1. La3Sn4Bi (space group I4/mcm): r²SCAN calculated band gap 0.0 eV
2. Ga12PtSc4 (space group Im-3m): r²SCAN unscreened intraband plasma energy 3.46 eV, lowest-energy plasmon 14.78 eV, plasmonic figure of merit −ε′/ε″ at 633 nm 0.17, solar-weighted absorptance of an optically thick sample 35 %, T_vis of a 10 nm film 19 %, mean imaginary part of the interband dielectric function from 800 to 2500 nm 59
3. CoHf2Nb (space group P4/mmm): r²SCAN Hf 5d partial density of states at the Fermi level per eV per Hf atom 0.71, Nb 4d partial density of states at the Fermi level per eV per Nb atom 0.88, Co 3d partial density of states at the Fermi level per eV per Co atom 0.25
4. PbS3Sn2(11-20) surface (space group P-3m1), 8.2 Å film: TASK surface IP 4.4 eV